Simulation summary

Crystal	Space group	System	Method	Remark	Result
V<sub>0.75</sub>Ir<sub>0.25</sub>O<sub>2</sub>	Pmma	chemically disordered alloy	r2SCAN+U	The cell didn't keep the structure that is given, since the atoms of one kind of site moved 0.10 Å together, so its values are those of a distorted form	mean magnitude of m<sub>s</sub>(Ir) inside atomic spheres 0.14 μ_B; mean magnitude of m<sub>s</sub>(V) inside atomic spheres 0.87 μ_B; mean magnitude of m<sub>s</sub>(O) inside atomic spheres 0.05 μ_B
SrZr0.75Ru0.25O3	Pnma	random alloy	DFT (r2SCAN)	-	mean magnitude of m<sub>s</sub>(Ru) inside atomic spheres 1.14 μ_B
Ta<sub>2</sub>V<sub>0.667</sub>Mg<sub>0.333</sub>O<sub>6</sub>	P4<sub>2</sub>/mnm	chemically disordered alloy	r2SCAN+U	-	mean magnitude of m<sub>s</sub>(V) inside atomic spheres 2.14 μ_B